DFT results

Within r²SCAN+rVV10, BaAg2SiSe4 (space group I-42m, #121) is found to have an EFG Vzz (Si) of 0.72 ×10²¹ V/m², an EFG asymmetry parameter η at the Si site of 0.00, an EFG Vzz (Se) of 23.0 ×10²¹ V/m² and an EFG asymmetry parameter η at the Se site of 0.75.
TiMoGeC3 (space group P3m1, #156) (+0.8% isotropic strain within the (0001) plane) was studied in HISS, where its volume per atom equals 12 Å3/atom.
Within r²SCAN, the (01-1) facet of Gd3CuO6 (space group P-1, #2) (terminated by half a plane of CuO2 over GdO) is found to have a surface energy per unit area of 1.5 J/m2.
Within HSE06, CsFe3(SeO3)2F6 (space group P-3m1, #164) is found to have a maximum magnitude of the atomic-sphere moment μ(Fe) of 4.11 Bohr magnetons and a maximum magnitude of the atomic-sphere moment μ(O) of 0.12 Bohr magnetons.
Within r²SCAN, PtCu3 (space group P4/nmm, #129) (-2.4% isotropic strain within the (001) plane) (remark: doubtful) is found to have an E_strain of 5.675 meV per atom.
Within r²SCAN, V2GaC MAX phase is found to have an E_f of -0.6 eV per atom.
Within r²SCAN, ZrFe4Sb (space group F-43m, #216) is found to have a real part of the dielectric function at 633 nm of 7.5 and an imaginary permittivity ε″ at 633 nm of 30.
Within r²SCAN+rVV10 shifted to the HSE06 gap, Ba2ZrSe4 (space group P21/m, #11) is found to have a principal index of refraction at λ = 589 nm with vibration direction 9° from c of 2.51, a refractive index n along [010] at λ = 589 nm of 2.53 and a refractive index at 589 nm nearly normal to the bc plane of 2.55.
high-pressure hexagonal Li2CO3 was studied in r²SCAN, where its ΔE(VB1–VB2) equals 0.27 eV.
Within r²SCAN, Ca3Zn4Ge4 (space group Immm) is found to have a Ca 3d contribution to N(EF) in states per eV per Ca atom of 0.32, a Zn 3d contribution to N(EF) in states per eV per Zn atom of 0.008, a Ge 4s contribution to N(EF) in states per eV per Ge atom of 0.010 and a Ge 4p contribution to N(EF) in states per eV per Ge atom of 0.21.
Within r²SCAN, crystalline Ti3Hf on amorphous HfO2 with 2 O/nm² between them (remark: a learned potential made the glass; this method failed its lab check) is found to have an effective metal work function of 3.608 eV.
LuNi2Ge2 (space group I4/mmm, #139) was studied in r²SCAN, where its Tc with μ* = 0.10 equals 1.2 K and its Tc with μ* = 0.16 equals 0.32 K.
Within r²SCAN+U, Zr2MoO6 (space group P-1, #2) is found to have a shear modulus of 107 GPa, a modulus of elasticity in tension of 279 GPa, a Poisson ratio of 0.30, a density of 6.08 g/cm³, a K of 224 GPa and an AU of 0.84.
LaNi2GeN (space group Cmcm, #63) was studied in r²SCAN, where its shear modulus equals 73.6 GPa, its modulus of elasticity in tension equals 189 GPa, its Poisson ratio equals 0.29, its density equals 7.80 g/cm³, its K equals 148 GPa and its AU equals 0.34.
W on Ta's site in wolframite InTaO4 (space group P2/c) was studied in r²SCAN with HSE06 band edges, where its number of singly occupied orbitals in the +1 charge state equals 0.00, its number of singly occupied orbitals in the 0 charge state equals 1, its number of singly occupied orbitals in the -1 charge state equals 2 and its number of singly occupied orbitals in the -2 charge state equals 1.
A lead-on-nickel substitution (Pb_Ni) in delta-Al3Ni2 (1 in every 12 substituted) was studied in PBEsol, where its average DOS within approximately ±0.4 eV of the Fermi level equals 0.230 states/eV per atom.
Hf3CuAu2Zn3 (space group P-62m, #189) was studied in r²SCAN, where its shear modulus equals 71.4 GPa, its modulus of elasticity in tension equals 184 GPa, its Poisson ratio equals 0.29, its density equals 12.8 g/cm³, its K equals 146 GPa and its AU equals 0.57.
Within HSE06, the (100) surface of KInTe2 (space group I4/mcm) (ending in Te over KIn, from the bulk band edges) is found to have a surface ionization energy of 5.8 eV.
Within r²SCAN, SrRh6Sn6 (space group Immm, #71) is found to have an electronic density of states N(EF) with SO coupling of 0.31 per eV per atom.
Within r²SCAN+U, CaCuMg14O16 (space group Pmmm) is found to have a NN Cu–O separation of 1.95 Å, a NN Mg–O separation of 2.04 Å and a NN Ca–O separation of 2.14 Å.
A vacant nitrogen site (Va_N) in rhombohedral BaCN2 (at the chemical potential limit most favorable to the defect) was studied in r²SCAN with HSE06 band edges (remark: further charges may be stable; By its imaginary polar vibration the perfect crystal would distort at 0 K, and these numbers are for the undistorted form), where its energy of formation for net charge +1 with the electron chemical potential at the VBM equals -2.39 eV.
Within MS1, TiMo5Ir2 (space group P-4m2, #115) is found to have an average DOS within approximately ±0.2 eV of the Fermi level of 0.941 states/eV per atom.
Sr6MgAu (space group Amm2, #38) was studied in r²SCAN, where its ωp equals 2.08 eV, its RMS Fermi velocity equals 2.98 ×10⁵ m/s, its resistivity–mean free path product (ρλ) equals 36.9 ×10⁻¹⁶ Ω m², its minimum plasma energy ħω_p equals 1.86 eV, its Drude plasma energy (maximum over directions) equals 2.36 eV and its figure of merit ρλ along the optimal transport axis equals 29.2 ×10⁻¹⁶ Ω m².
Within r²SCAN+rVV10, amorphous Hf50Al28Si22 oxide (remark: a learned potential made the glass) is found to have a harmonic specific heat at 500 K of 0.458 J/g·K and a harmonic specific heat at 600 K of 0.479 J/g·K.
Within HSE06, the (10-10) facet of SrGaGeH (space group P3m1, #156) (terminated by Sr over Ge, from the bulk band edges) is found to have a surface ionization energy of 2.3 eV.
Within r²SCAN with spin–orbit coupling, positive charge carriers (holes) in Zr3Pd4Bi4 (space group I-42m, #121) (remark: The undoped crystal's own electrons and holes change the coefficient by 10 μV/K or more up to 10¹⁹ per cm³ at 600 K and up to 10²⁰ at 900 K, and the second set's often at heavier doping and lower temperature too. Those values, of which some even have their sign reversed, hang on the gap, and on giving electrons and holes the same relaxation time. HSE06 gives these bands a gap of 0.54 eV) is found to have a thermopower S with 1e+18 carriers/cm³ at 600 K of 140 uV/K, a thermopower S with 1e+19 carriers/cm³ at 600 K of 438 uV/K, a thermopower S with 1e+20 carriers/cm³ at 600 K of 266 uV/K and a thermopower S with 1e+21 carriers/cm³ at 600 K of 107 uV/K.
Within r²SCAN with spin–orbit coupling, Ba2Ca2BiAsO (space group I4mm, #107) (remark: The undoped crystal's own electrons and holes change the coefficient by 10 μV/K or more up to 10¹⁹ per cm³ at 600 K and up to 10¹⁹ at 900 K, and the second set's often at heavier doping and lower temperature too. Those values hang on the gap, and on giving electrons and holes the same relaxation time. r2SCAN usually makes a gap too narrow. HSE06 gives these bands a gap of 0.39 eV) is found to have a thermopower S (undoped, a direction, 900 K) of -2 uV/K, an undoped c-axis Seebeck coefficient at 300 K of -300 uV/K, an undoped c-axis Seebeck coefficient at 600 K of -259 uV/K and an undoped c-axis Seebeck coefficient at 900 K of -212 uV/K.
Within PET-MAD-S 1.6+D3(BJ) (machine-learned potential), Na3H2At (space group I4/mmm, #139) is found to have a lowest Γ-point phonon frequency excluding acoustic modes (imaginary reported as negative) of 69.18 cm-1.
glassy Si0.61Al0.39O1.805 was studied in r²SCAN+rVV10 (remark: a learned potential made the glass; this method failed its lab check; its conductivities tend to be low), where its Allen-Feldman thermal conductivity at 600 K equals 1.12 W/mK.
Al on Ge's site in Ru2Ge3 (space group Pbcn) (site 8d at 0.17 0.07 0.59) was studied in r²SCAN with HSE06 band edges, where its acceptor ionization energy (0/-1) equals 0.00 eV and its (0/-1) charge transition level below the CBM equals 0.87 eV.
Ba2Pt4InAs3 (space group P-4m2) was studied in r²SCAN, where its average Ba Bader charge equals 1.31 e, its average Pt Bader charge equals -0.75 e, its average In Bader charge equals 0.64 e and its average As Bader charge equals -0.09 e.
Na3InS3 (space group C2/c, #15) was studied in r²SCAN+rVV10, where its me* at 9° from a equals 0.29 m0, its me*[010] equals 0.32 m0 and its effective electron mass at 9° to the ab-plane normal equals 0.36 m0.